DFT results

r2SCAN with HSE06 band edges predicts that a calcium antisite on the titanium site in Ca1 O5 Ti2 (space group Pbam) (4h site at (0.12, 0.64, 0.5)) has a transition level below conduction band (+4/+3) of 3.87 eV, a transition level above valence band (-1/-2) of 1.41 eV and a transition level below conduction band (-1/-2) of 2.88 eV. r2SCAN with HSE06 band edges predicts that hydrogen at an interstitial site in K1 O2 Tl1 (space group R-3m) has a transition level below conduction band (+1/0) of 0.03 eV. r2SCAN with HSE06 band edges gives a praseodymium dopant on a calcium site in Ca3 Hf1 N6 Zr2 (space group C2/m) (2a (0, 0, 0)) (remark: further charges may be stable; 4f levels left out) a transition level below conduction band (+1/0) of 0.00 eV.